{"formula": "(10-12) Pb2GeTeSe2 surface", "sg": "P3m1", "xc": "r²SCAN+rVV10", "surface energy [J/m²]": 0.35}